Simulation summary

Task: estimate the r²SCAN+rVV10 result for C₁₈H₁₆MnN₅O₄ (P1̄, triclinic).
Answer: total magnetic moment 0.00 μB per formula unit